First-principles data

* PbZnBr4 [I41/amd]: r²SCAN+rVV10 hull distance 58 meV atom⁻¹, crystal binding energy relative to isolated atoms 2.76 eV per atom, mass density 4.97 g/cm3, energy of formation including the spin-orbit interaction -0.923 eV per atom
* ordered Hf0.75Ti0.25O2 [No. 121], vacant O site (Va(O)), site 8i at 0.21 0.21 0.16: r²SCAN with HSE06 band edges zero-phonon transition energy for hole capture by the q = 0 defect 4.09 eV, dFC (hole capture, initial charge state 0) 1.04 eV, avg. phonon energy (h⁺ capture at q = 0) 47 meV, HR factor S, lower limit (h⁺ capture, charge state 0) 22.2, classical barrier for nonradiative hole capture in charge state 0 2.22 eV, emission peak energy for radiative hole capture in charge state 0 3.05 eV
* NiRhCuZn [No. 216]: r²SCAN shear modulus 54.5 GPa, Young's modulus of elasticity 149 GPa, ν 0.37, mass density 9.85 g/cm3, bulk modulus 188 GPa, universal anisotropic index 6.2
* KTaO3/K0.5Ag0.5Ta0.5Nb0.5O3 interface, (001) orientation, at the in-plane lattice constant of NdScO3: a dielectric-dependent hybrid + SOC (remark: this method failed a lab check: barrier for electrons) conduction-band edge of K0.5Ag0.5Ta0.5Nb0.5O3 above that of KTaO3 -0.298 eV